NbCrS₅ [P2₁/m], temp. 600 K / r2SCAN+rVV10 / κ-weighted median phonon group velocity for transport along the least conductive direction 1.6 km s⁻¹ / median lifetime of phonons carrying heat along the worst-conducting direction 17 ps
FeOCl [Pmmn], temp. 300 K / r2SCAN+U+rVV10 / κ-weighted median phonon group velocity for transport along the least conductive direction 1.8 km s⁻¹ / median lifetime of phonons carrying heat along the worst-conducting direction 68 ps
beta-GaSe [P63/mmc], at 600 K / r2SCAN+rVV10 / median group velocity v_g of the heat carriers in the direction of maximum thermal conductivity 1.8 km s⁻¹ / median τ_ph (heat carriers, highest-κ direction) 24 ps
CuIrF6 [P-1], at 300 K / r2SCAN meta-GGA / median group velocity v_g of the heat carriers in the direction of maximum thermal conductivity 2.7 km s⁻¹ / median τ_ph (heat carriers, highest-κ direction) 8.4 ps
SmPS [Pnma], temp. 300 K / r2SCAN meta-GGA / median group velocity v_g of the heat carriers in the direction of maximum thermal conductivity 1.9 km s⁻¹ / median τ_ph (heat carriers, highest-κ direction) 12 ps
VPbO₃Cl [Pnma], temp. 300 K / r2SCAN+rVV10 / κ-weighted median phonon group velocity for transport along the least conductive direction 1.6 km s⁻¹ / median lifetime of phonons carrying heat along the worst-conducting direction 12 ps
monoclinic NbTe₂, temp. 300 K / r2SCAN+rVV10 / median group velocity v_g of the heat carriers in the direction of maximum thermal conductivity 1.4 km s⁻¹ / median τ_ph (heat carriers, highest-κ direction) 12 ps
Sr₂BN₂F [Pnma], temp. 300 K / r2SCAN meta-GGA / κ-weighted median phonon group velocity for transport along the least conductive direction 1.6 km s⁻¹ / median lifetime of phonons carrying heat along the worst-conducting direction 10 ps
ZnSiP [C2/m], temp. 600 K / r2SCAN meta-GGA / median group velocity v_g of the heat carriers in the direction of maximum thermal conductivity 2.8 km s⁻¹ / median τ_ph (heat carriers, highest-κ direction) 3.3 ps
SnCdLi₂S₄ [Pmn2₁], temp. 300 K / r2SCAN meta-GGA / κ-weighted median phonon group velocity for transport along the least conductive direction 1.4 km s⁻¹ / median lifetime of phonons carrying heat along the worst-conducting direction 54 ps
RuFeSrO₆ [P312], temp. 300 K / r2SCAN+U / median group velocity v_g of the heat carriers in the direction of maximum thermal conductivity 2.3 km s⁻¹ / median τ_ph (heat carriers, highest-κ direction) 8.6 ps
CrCuSrS₃ [Cmcm], temp. 300 K / r2SCAN meta-GGA / median group velocity v_g of the heat carriers in the direction of maximum thermal conductivity 2.3 km s⁻¹ / median τ_ph (heat carriers, highest-κ direction) 5.7 ps